Computed values

[r2SCAN+rVV10] Rb2Fe4Se3S3 (space group #6): total magnetic moment per atom = 0.00 μB per atom
[r2SCAN meta-GGA] BiAlO3 (space group #57): calculated Eg = 3.35 eV
[r2SCAN+U] FeZrOF5 (space group #6): mass density = 3.80 g/cm3, ΔE vs. competing phases = 166 meV/atom
[DFT (PBE)] RuBe (space group #221): mass density = 8.47 g/cm3, ΔE vs. competing phases = 81 meV/atom, E_coh = 5.40 eV per atom, DOS at the Fermi level = 0.95 per eV per atom